First-principles data

Calculations on HfSnS2Se2 in P2/m, No. 10 with vdW-DF2 yield an E_f of -0.92 eV/atom.
With phonons at Γ and the response to a field (r²SCAN+rVV10), we obtain for ordered InTe0.5Se0.5 in P-6m2, No. 187 a total (electronic + ionic) dielectric constant passed to AMSET of 10.8 and an effective polar optical phonon energy ħω_po of 22 meV.
With r²SCAN + spin-orbit coupling, we obtain for holes in the valence band of InAsSe3 in Cmc2_1, No. 36 (remark: The undoped crystal's own electrons and holes change the coefficient by 10 μV/K or more up to 10¹⁸ per cm³ at 900 K, and the second set's often at heavier doping and lower temperature too. Those values hang on the gap, and on giving electrons and holes the same relaxation time. r2SCAN usually makes a gap too narrow. HSE06 gives these bands a gap of 1.12 eV) a Seebeck coefficient S at room temperature and doping concentration 1e+18 cm⁻³ of 494 μV K⁻¹, a Seebeck coefficient S at room temperature and doping concentration 1e+19 cm⁻³ of 305 μV K⁻¹, a Seebeck coefficient S at room temperature and doping concentration 1e+20 cm⁻³ of 171 μV K⁻¹ and a Seebeck coefficient S at room temperature and doping concentration 1e+21 cm⁻³ of 63 μV K⁻¹.
With GGA-PBEsol, we obtain for YHfNbO6 in P-31c, No. 163 (on the lattice of LaHfNbO6) a frequency of the lowest Γ-point optical mode (negative values denote imaginary frequencies) of 36.08 cm^-1, an orientationally averaged electronic relative permittivity εr,∞ of 4.699, a zero-frequency electronic refractive index (directional average) of 2.168 and a birefringence Δn (ne − no) of -0.236.